Computed values

## monoclinic Ho2Rb3S6Y (#12)
r²SCAN+rVV10 shifted to the HSE06 gap results
remark: 4f levels left out
absorption threshold for vertical transitions at α = 1 μm⁻¹: 3.92 eV
calculated energy difference ΔE (absorption onset minus band gap): 0.70 eV
absorption threshold for vertical transitions at α = 10 μm⁻¹: 3.99 eV
direct absorption coefficient at 589 nm: 0.00 per μm
ideal solar cell efficiency for a 0.5 μm thick absorber with direct absorption only: 0.1 %

## monoclinic AgLiP2S6 (#15)
r²SCAN shifted to the HSE06 gap results
absorption threshold for vertical transitions at α = 1 μm⁻¹: 2.93 eV
calculated energy difference ΔE (absorption onset minus band gap): 0.23 eV
absorption threshold for vertical transitions at α = 10 μm⁻¹: 3.13 eV
direct absorption coefficient at 589 nm: 0.00 per μm
ideal solar cell efficiency for a 0.5 μm thick absorber with direct absorption only: 5.1 %

## Sr2GeF8 (C2/m)
r²SCAN shifted to the HSE06 gap results
absorption threshold for vertical transitions at α = 1 μm⁻¹: 7.99 eV
calculated energy difference ΔE (absorption onset minus band gap): 0.28 eV
absorption threshold for vertical transitions at α = 10 μm⁻¹: 9.75 eV
direct absorption coefficient at 589 nm: 0.00 per μm
ideal solar cell efficiency for a 0.5 μm thick absorber with direct absorption only: 0.0 %

## rhombohedral Cl6HgRb2Zr (#148)
r²SCAN+rVV10 shifted to the HSE06 gap results
absorption threshold for vertical transitions at α = 1 μm⁻¹: 3.19 eV
calculated energy difference ΔE (absorption onset minus band gap): 0.13 eV
absorption threshold for vertical transitions at α = 10 μm⁻¹: 3.29 eV
direct absorption coefficient at 589 nm: 0.00 per μm
ideal solar cell efficiency for a 0.5 μm thick absorber with direct absorption only: 2.6 %

## triclinic C16H32In2N4 (#2)
r²SCAN+rVV10 shifted to the HSE06 gap results
absorption threshold for vertical transitions at α = 1 μm⁻¹: 5.27 eV
calculated energy difference ΔE (absorption onset minus band gap): 0.14 eV
absorption threshold for vertical transitions at α = 10 μm⁻¹: 5.41 eV
direct absorption coefficient at 589 nm: 0.00 per μm
ideal solar cell efficiency for a 0.5 μm thick absorber with direct absorption only: 0.0 %

## orthorhombic Ca2Cl7Tl3 (#65)
r²SCAN+rVV10 shifted to the HSE06 gap results
absorption threshold for vertical transitions at α = 1 μm⁻¹: 4.44 eV
calculated energy difference ΔE (absorption onset minus band gap): 0.17 eV
absorption threshold for vertical transitions at α = 10 μm⁻¹: 5.11 eV
direct absorption coefficient at 589 nm: 0.00 per μm
ideal solar cell efficiency for a 0.5 μm thick absorber with direct absorption only: 0.0 %

## hexagonal NbO9RbSi3 (#188)
r²SCAN shifted to the HSE06 gap results
absorption threshold for vertical transitions at α = 1 μm⁻¹: 5.16 eV
calculated energy difference ΔE (absorption onset minus band gap): 0.02 eV
absorption threshold for vertical transitions at α = 10 μm⁻¹: 5.34 eV
direct absorption coefficient at 589 nm: 0.00 per μm
ideal solar cell efficiency for a 0.5 μm thick absorber with direct absorption only: 0.0 %

## monoclinic BaCl2·2H2O (#14)
r²SCAN shifted to the HSE06 gap results
absorption threshold for vertical transitions at α = 1 μm⁻¹: 6.90 eV
calculated energy difference ΔE (absorption onset minus band gap): 0.06 eV
absorption threshold for vertical transitions at α = 10 μm⁻¹: 7.66 eV
direct absorption coefficient at 589 nm: 0.00 per μm
ideal solar cell efficiency for a 0.5 μm thick absorber with direct absorption only: 0.0 %